DFT results

BeAg₂HfTe₃Se (P1); HSE06; cell volume V (8 atoms): 230.9 Å³
WAl4 (Cm); r²SCAN; cell volume V: 475.5 Å³; number of atoms in the cell: 30
LiMo₂S₄ (I4₁22); r²SCAN; cell volume V: 525.6 Å³; number of atoms in the cell: 28; volume per atom: 18.77 Å³
NaCl-type AgCl; LDA; cell volume V (Z = 4): 153.9 Å³
Fe₃Pt₁₂Cu (P4/mmm); r²SCAN; cell volume V (Z = 1): 233.9 Å³; volume per atom: 14.62 Å³
SrTeO₄ (Pbcn); r²SCAN; cell volume V (Z = 4): 370.3 Å³; volume per atom: 15.43 Å³
K6B2As3P (P1); PBEsol; cell volume V (Z = 1): 355.9 Å³; volume per atom: 29.66 Å³
MoN₂ (P-6m2); PBEsol; cell volume V (Z = 1): 27.97 Å³